When Mg2Ag5Ga3 (P4/mmm, No. 123) is calculated with r2SCAN, the cell volume V is 173.7 Å³ and the number of atoms in the cell is 10.